Calculated properties

According to PBE, IrCoNiCu in Pmm2 (remark: doubtful; another spin order may be lower) has a total spin moment of 2.30 μB/formula unit. At the r2SCAN level, Au4In3Sn3 in P3m1 shows a total spin moment of 0.00 μB/formula unit. At the r2SCANh level, NbSbO4 in Pna21 shows a total spin moment of 0.00 μB/formula unit. At the PBEsol level, orthorhombic MgGeN2 in Pna21 shows a total spin moment of 0.00 μB/formula unit. According to r2SCAN+rVV10, Ba3Te in R-3m has a total spin moment of 0.00 μB/formula unit. At the r2SCANh level, Ba23PdMo8O48 in P4/m shows a total spin moment of 0.00 μB/formula unit. At the HSE06 level, MgCr2HfN4 in P2/m shows a total spin moment of 0.00 μB/formula unit. According to r2SCAN, Mn4Pt2Pd2CoNi3 in I4mm (remark: another spin order may be lower) has a total spin moment of 20.12 μB/formula unit. At the r2SCAN level, AgSn2SbTe4 in R-3m shows a total spin moment of 0.00 μB/formula unit. At the r2SCAN level, Ta4Si3 in P-31m shows a total spin moment of 0.00 μB/formula unit. At the HSE06 level, BiHg2BeF7 in P-1 shows a total spin moment of 0.00 μB/formula unit. According to r2SCAN, Ti4Fe3Rh in Im-3m has a total spin moment of 1.14 μB/formula unit. According to HSE03, Sr2CaRu3O9 in P4/mmm (remark: another spin order may be lower) has a total spin moment of 6.19 μB/formula unit. According to HSE06, Ti3CoRh2 in P4/mmm (remark: doubtful; other calculations of this phase find no net moment) has a total spin moment of 0.75 μB/formula unit. According to r2SCAN, inverse perovskite Lu3InN has a total spin moment of 0.00 μB/formula unit. At the r2SCAN level, LiPdCu6 in P4/mmm shows a total spin moment of 0.00 μB/formula unit. According to r2SCAN, Rh5Pt6Cu in Immm has a total spin moment of 4.76 μB/formula unit. According to r2SCAN, Ca2CuGe2As in P3m1 has a total spin moment of 0.00 μB/formula unit. According to HSE06, Hg3SeS2 in Cc has a total spin moment of 0.00 μB/formula unit. According to PBEsol, CuMg2As2O8 in P-1 (remark: other calculations of this phase find no net moment) has a total spin moment of 1.00 μB/formula unit. At the r2SCAN level, NaMn2SbO6 in C2/m shows a total spin moment of 0.00 μB/formula unit. According to PBEsol, Hf4V5 in I4/mmm has a total spin moment of 0.42 μB/formula unit. At the r2SCAN level, matlockite-type GdOCl shows a total spin moment of 0.00 μB/formula unit. At the r2SCAN level, Mg2Pd4SnSi in R-3m shows a total spin moment of 0.00 μB/formula unit.